r²SCAN+rVV10 run on potassium hexachlorotechnetate (K₂TcCl₆) (space group #225) finished: pressure coefficient of the band gap dE_g/dP = -85.5 meV/GPa, calculated band gap volume deformation potential = 1.78 eV, calculated logarithmic volume derivative of the minimum direct bandgap = 1.40 eV, logarithmic volume derivative of the magnetic moment = 0.09, bulk modulus = 20.8 GPa
r²SCAN+rVV10 with HSE06 band edges run on bismoclite (bismuth oxychloride), V_Bi center, at the allowed chemical potentials that minimize its formation energy (remark: further charges may be stable) finished: formation energy at the VBM for charge state +1 = 3.54 eV, formation energy at the VBM for charge state 0 = 5.09 eV, formation energy at the VBM for charge state -1 = 6.09 eV, formation energy at the VBM for charge state -3 = 7.90 eV